Calculated properties

| compound | symmetry | case | theory | remark | result |
|---|---|---|---|---|---|
| NaCa₂PuO₆ | P2₁/c, no. 14 | - | r2SCAN meta-GGA | - | volume 13.6 Å³/atom |
| MgCdTe2 | Cm | Cd on Te's site, site 2a at 0.81 0 0.93 | r2SCAN+rVV10 with HSE06 band edges | further charges may be stable | transition level above valence band (+2/0) 1.22 eV; transition level below conduction band (+2/0) 1.17 eV; transition level above valence band (0/-1) 2.13 eV; transition level below conduction band (0/-1) 0.26 eV |
| diamond(001) with a ScRh overlayer | - | - | r2SCAN meta-GGA | - | interface energy 3.52 J/m² |
| MgYCuAs₂ | Cm, no. 8 | - | GGA-PBEsol | - | highest zone-centre vibration of the computed cell 319.5 cm⁻¹ |
| CuNiF₄ | Pc, no. 7 | - | r2SCAN+U | - | bulk modulus 101 GPa |
| 4Hc-TaSe2 | P63mc | Sn substituting for Se (site 1 of 4), 1 in 24 | rev-vdW-DF2 | - | density of states within about 0.4 eV of the Fermi level 0.605 states/eV per atom |
| CaAgP | P-62m, no. 189 | erbium substituting for calcium, in the growth that favours it most | r2SCAN with HSE06 band edges | - | formation energy with Fermi level in mid gap 0.80 eV |
| CaMg₂Bi₂ (0001) | P-3m1, no. 164 | Mg-terminated, with Bi beneath | r2SCAN+rVV10 | - | surface energy 0.65 J/m2 |
| Rb4FeSe4 | P42/nmc | - | r2SCAN+rVV10 | - | mean Bader charge (Rb) 0.79 e; mean Bader charge (Fe) 0.97 e; mean Bader charge (Se) -1.04 e |
| TlInAs2O7 | P-1 | - | r2SCAN meta-GGA | - | electron effective mass 1.90 m_e |
| MnIn | P4/mmm, no. 123 | - | GGA-PBEsol | - | volume 16.3 Å³/atom |
| K2Na2OSe | P4mm | +1.6% biaxial strain in the (100) plane | DFT-LDA | - | energy relative to the unstrained cell 2.267 meV/atom; mean in-plane stress, positive in tension 1.124 GPa |
| Rb₂Mn₂(SO₄)₃ langbeinite | - | - | r2SCAN+U | - | gap slope with pressure -3.6 meV/GPa; computed gap slope with log volume 0.18 eV; computed least direct gap slope with log volume 0.12 eV; log moment slope with log volume 0.02; hydrostatic bulk modulus 50.3 GPa |
| TiV₂Pt | P4₂/mmc, no. 131 | - | r2SCAN meta-GGA | - | root-mean-square Fermi velocity 2.67 10⁵ m/s |
| IrCu₃ (100) | P4/nmm, no. 129 | 8.0 Å film | SG4 | doubtful: it includes the strain energy of another functional's geometry | surface energy 2.32 J/m2 |
| BaBiAsO₆ | P312, no. 149 | - | MACE-MPA-0 (machine-learned potential) | - | lowest optical phonon at the zone centre (negative if imaginary) 77.61 cm⁻¹ |
| Ti₂AlC | R-3m, no. 166 | -0.5% biaxial strain in the (11-20) plane | GGA-PBEsol | - | volume 13.6 Å³/atom |
| Y₅Ir₄Ag | P4/mmm, no. 123 | - | r2SCAN meta-GGA | - | unscreened plasma energy of free electrons 3.89 eV; least unscreened plasma energy over polarisations 3.59 eV; lowest plasmon 11.12 eV; plasmonic quality −ε1/ε2 at 633 nm 1.0; sunlight absorbed by an opaque piece 37 %; daylight through a 10 nm film 49 % |
| Ba2Ag2Br | R-3m | - | r2SCAN+rVV10 | - | field gradient Vzz (Br) -3.36 ×10²¹ V/m²; field gradient's asymmetry (Br) 0.00; quadrupole coupling size (Br) 25.1 MHz; highest NQR line (Br) 12.5 MHz |
| MnH2Se2O8 | P21/c | - | r2SCAN+U | - | magnetic moment 0.00 μB/atom |
| Sc₃Cu₂Zn₄ | C2/m, no. 12 | - | r2SCAN meta-GGA | - | reflectance (450 nm) 44 %; reflectance (550 nm) 50 %; reflectance (633 nm) 61 %; reflectance (650 nm) 63 % |
| RhPt₄In | C2/m, no. 12 | - | r2SCAN meta-GGA | - | width of hyperbolic range 0.00 eV; mean interband ε2 from 800 to 2500 nm 67 |
| K₂SrPbCl₆ | P2₁/c, no. 14 | - | r2SCAN+rVV10 | - | energy above hull 40 meV/atom; cohesive energy 3.69 eV/atom; density 3.16 g/cm³; formation energy with spin-orbit coupling -2.177 eV/atom |
| Sr2MgMoO6 | I4/m | holes | HSE06 + SOC | - | Seebeck coefficient at 600 K (doping 1e+18 per cm³) 806 μV/K; Seebeck coefficient at 600 K (doping 1e+19 per cm³) 608 μV/K; Seebeck coefficient at 600 K (doping 1e+20 per cm³) 410 μV/K; Seebeck coefficient at 600 K (doping 1e+21 per cm³) 214 μV/K |
| MgZnSi | Pmmn, no. 59 | 2 + 2 superlattice | HSE06 hybrid DFT | - | computed band gap 0.00 eV |
| TiSe₂ | R3m, no. 160 | - | GFN1-xTB (tight binding) | doubtful: it relaxed to a cell whose proportions differ from the given one's by over 8% | lowest optical phonon at the zone centre (negative if imaginary) 67.78 cm⁻¹ |
| AlB2-type U₂Ti (11-20) | - | - | r2SCAN meta-GGA | - | work function 3.75 eV |
| Tl2AgNp3S8 | Cm | 237Np Mössbauer spectrum | r2SCAN+rVV10 | - | mean isomer shift against NpAl2 -5 mm/s |
| Y₂B₅ | C2/c, no. 15 | - | r2SCAN meta-GGA | - | volume 12.6 Å³/atom |
| BaZn₃Al₄ | P4/mmm, no. 123 | lead substituting for aluminum, 1 in 16 | r2SCAN meta-GGA | - | density of states within about 0.4 eV of the Fermi level 0.313 states/eV per atom |
| WC-type ZrS | - | - | r2SCAN meta-GGA | - | formation energy -1.86 eV/atom |
| CeCo₄B₄ | P4₂/nmc, no. 137 | - | r2SCAN meta-GGA | - | log moment slope with log volume 1.82; hydrostatic bulk modulus 231 GPa |